Simulation summary

## Cd$_3$Hg$_2$Se$_5$ in I$\bar{4}$m2, no. 119
MS1 results
cell volume: 585.8 Å³
number of formula units Z: 2

## Tb$_2$CdTl$_3$ in P3m1, no. 156
r2SCAN results
cell volume: 156.8 Å³
number of formula units Z: 1

## Ba$_2$TaN$_3$ in C2/c, no. 15
PBEsol results
cell volume (Z = 8): 944.5 Å³
volume per atom: 19.68 Å³

## FeInO$_3$ in R32, no. 155
MACE-MPA-0 (machine-learned potential) results
remark: not the ground state
cell volume (hexagonal axes, Z = 6): 358.2 Å³